{"compound": "cubic Nb3Au(110) on a rhombohedral ZnTiO3(10-14) substrate", "method": "r²SCAN+rVV10", "closest atomic contact across the interface [Å]": 2.12, "dipole-induced potential shift at the interface [eV]": -0.13}